Formula	Symmetry	Method	Result
AgTaO2F2	P21/m	r²SCAN	shear modulus μ 22.9 GPa; Young modulus 61.8 GPa; Poisson's coefficient ν 0.35; ρ 6.90 g/cm3; bulk modulus −V(∂P/∂V) 55.2 GPa; universal anisotropy index A^U 3.2
CaBi3O6	R-3	r²SCAN	shear modulus μ 33.6 GPa; Young modulus 89.0 GPa; Poisson's coefficient ν 0.32; ρ 7.90 g/cm3; bulk modulus −V(∂P/∂V) 78.4 GPa; universal anisotropy index A^U 0.79
tetragonal LaAg6Cd5	#88	r²SCAN	shear modulus μ 14 GPa; Young modulus 40 GPa
CuBe2B	Pnma	r²SCAN	shear modulus μ 123 GPa; Young modulus 297 GPa
Co3SnO8	P63mc	r2SCAN+U	shear modulus μ 71.2 GPa; Young modulus 185 GPa; Poisson's coefficient ν 0.30; ρ 5.59 g/cm3; bulk modulus −V(∂P/∂V) 150 GPa; universal anisotropy index A^U 0.24
tetragonal CoIr2Al3	#123	r²SCAN	shear modulus μ 138 GPa; Young modulus 344 GPa; Poisson's coefficient ν 0.25; ρ 11.4 g/cm3; bulk modulus −V(∂P/∂V) 228 GPa; universal anisotropy index A^U 0.03
monoclinic HgIn4Te3	#13	r²SCAN	shear modulus μ 11 GPa; Young modulus 30 GPa
orthorhombic Ru4Si3	#62	r²SCAN	shear modulus μ 116 GPa; Young modulus 302 GPa
C11H9N3O2S	P21	r2SCAN+rVV10	shear modulus μ 6.5 GPa; Young modulus 16.6 GPa; Poisson's coefficient ν 0.28; ρ 1.49 g/cm3; bulk modulus −V(∂P/∂V) 11.6 GPa; universal anisotropy index A^U 2.6
YFe4Ga8	I4/mmm	r²SCAN	shear modulus μ 58.1 GPa; Young modulus 148 GPa; Poisson's coefficient ν 0.27; ρ 7.51 g/cm3; bulk modulus −V(∂P/∂V) 107 GPa; universal anisotropy index A^U 0.12
tetragonal Sr5Pt2Au	#140	r²SCAN	shear modulus μ 13.7 GPa; Young modulus 36.4 GPa; Poisson's coefficient ν 0.33; ρ 6.80 g/cm3; bulk modulus −V(∂P/∂V) 35.7 GPa; universal anisotropy index A^U 0.45
tetragonal IrCu2Zn5	#139	r²SCAN	shear modulus μ 55.1 GPa; Young modulus 147 GPa; Poisson's coefficient ν 0.34; ρ 10.3 g/cm3; bulk modulus −V(∂P/∂V) 150 GPa; universal anisotropy index A^U 3.1